First-principles data

CaCo2O4 (Pnma), C on O's site, site 4c at 0.3 0.25 0.85, in the growth that favours it most / r2SCAN with HSE06 band edges (remark: further charges may be stable) / formation energy with Fermi level in mid gap: 5.93 eV
Co3Ni2Rh2 (C2/m, #12) / r²SCAN / resistivity times mean free path along worst axis: 11.6 ×10⁻¹⁶ Ω m² / spin polarisation of current: 38 %
vanadium trifluoride (VF3) (C2/c, #15) / r2SCAN+U / mean Bader basin volume (V): 7.8 Å³ / mean Bader basin volume (F): 14.1 Å³
alpha-quartz beryllium difluoride (P3_121, #152) / Slack's formula on r2SCAN+U's elastic constants / lattice thermal conductivity at 300 K by Slack's formula: 9.6 W/(m K)
C3I6 (P-1) / rVV10 / volume: 31 Å³ per atom
Ti5CoSb2 (I4/mcm), (110) surface / r²SCAN / surface energy: 1.2 J/m²
Mg6PtAg5 (Cmmm, #65) / r²SCAN / colour CIELAB (L*): 89 / colour CIELAB (a*): 0.00 / colour CIELAB (b*): -3 / colour CIELAB (C*): 3
rubidium tetrafluoroaluminate (RbAlF4) (P4/mbm, #127), (001) slab, terminated by a half-occupied layer of Rb over F / r²SCAN / outer atoms move out from slab middle (Rb): -0.57 Å
Fe5Al (Cmmm, #65) / r²SCAN / states at the Fermi level per eV per atom of its element (Fe 3d): 0.49 / states at the Fermi level per eV per atom of its element (Al 3p): 0.23
Mg(10-10)–monolayer WS2 interface / r2SCAN+rVV10 / unrelaxed work of separation: 0.487 J/m² / spacing: 2.55 Å / work function of the contact: 3.743 eV
Cr6FePt5 (Immm) / PET-OMat-S (machine-learned potential) / bulk modulus: 208 GPa
orthorhombic copper metagermanate / r2SCAN+U+rVV10 / nearest neighbours (Ge–O): 1.74 Å / nearest neighbours (Cu–O): 1.94 Å